Simulation summary

| compound | symmetry | system | theory | remark | result |
|---|---|---|---|---|---|
| C16H16BeN2O3 | P-1 | - | r2SCAN+rVV10 | - | CBM effective mass 4.40 m0 |
| AlB2-type yttrium diboride | - | based on the r2SCAN crystal structure | RPA | - | heat of formation -0.7 eV per atom |
| CaInF5 | C2/c | - | r2SCAN meta-GGA | - | density-of-states mass of conduction electrons 0.65 m0; Nc at 300 K 1.3e+19 cm⁻³; E_CB2 − E_CB1 2.24 eV; effective hole mass 7.4 m0; hole DOS effective mass 7.5 m0; effective density of states in the valence band at 300 K 5.2e+20 cm⁻³ |
| LaNiZn2Ga | Imm2 | - | r2SCAN meta-GGA | - | average QTAIM atomic volume of La 22.0 Å³; average QTAIM atomic volume of Ni 17.1 Å³; average QTAIM atomic volume of Zn 17.3 Å³; average QTAIM atomic volume of Ga 18.4 Å³ |
| CaTi4O9 | P4/n | - | r2SCAN meta-GGA | - | density-of-states mass of conduction electrons 2.8 m0; Nc at 300 K 1.2e+20 cm⁻³; E_CB2 − E_CB1 0.77 eV; effective hole mass 4.5 m0; hole DOS effective mass 11 m0; effective density of states in the valence band at 300 K 8.9e+20 cm⁻³ |
| NpSe2Cl2 | C2/m | - | r2SCAN+rVV10 | - | energy above hull (E_hull) 73 meV/atom; cohesive energy 4.20 eV per atom; mass density 5.54 g/cm^3; formation enthalpy with spin-orbit coupling -1.595 eV per atom |
| RaGa2SiSe6 | P1 | - | r2SCAN+rVV10 | - | principal component of the electric field gradient at the radium site 3.42 ×10²¹ V/m²; electric field gradient asymmetry η at the radium nucleus 0.89; principal component of the electric field gradient at the silicon site 0.46 ×10²¹ V/m²; electric field gradient asymmetry η at the silicon nucleus 0.28 |
| Co4PtGa5 | R-3m | - | r2SCAN meta-GGA | - | largest site-resolved magnetic moment 1.28 μB; Js 0.00 T; absolute value of the spin polarization at EF 0.00 %; energy of the lowest non-ferromagnetic order relative to the ferromagnetic state -28 meV per magnetic atom |
| cesium superoxide | C2/m | - | r2SCAN meta-GGA | - | bulk modulus K 20 GPa |
| HfTaSe2Te2 | P2/m | - | HSE06+D3(BJ) | - | computed energy band gap 0.0 eV |
| TlSeS | C2/c | - | r2SCAN+rVV10 | - | magnetic moment 0.0 μB/atom |
| F-43m BeS(110) on Fd-3m Ge(110) | - | - | r2SCAN+rVV10 with HSE06 band edges | - | VBO (BeS relative to Ge) -2.54 eV; CBO (BeS relative to Ge) 0.871 eV |
| Pb2AuNpO8 | C2/m | 237Np Mössbauer spectrum | r2SCAN meta-GGA | - | δ(Np) relative to NpAl2 -58 mm/s |
| InGaS3 | Cmc21 | S interstitial, under the most favorable growth conditions for the defect | r2SCAN+rVV10 with HSE06 band edges | - | E_form at the VBM (q = +4) -0.18 eV; E_form at the VBM (q = +3) -0.20 eV; E_form at the VBM (q = +2) -0.21 eV; E_form at the VBM (q = +1) 0.33 eV; E_form at the VBM (q = 0) 1.34 eV; E_form at the VBM (q = -1) 4.47 eV |
| Zn2NpO2(PO4)2 | C2/m | - | r2SCAN meta-GGA | - | CBM effective mass 4.40 m0 |
| Sr2CaWO6 | P21/c | N on O's site, site 4e at 0.27 0.73 0.45 | r2SCAN with HSE06 band edges | further charges may be stable | ZPL energy for electron capture by the 0 charge state 2.66 eV; dFC (electron capture, initial charge state 0) 1.52 eV; average phonon energy for electron capture in charge state 0 50 meV; HR factor S, lower limit (e⁻ capture, charge state 0) 30.5; classical barrier height Eb for radiationless electron capture at defect charge 0 0.22 eV; peak emission energy Eem for electron capture at charge 0 (if radiative) 1.14 eV |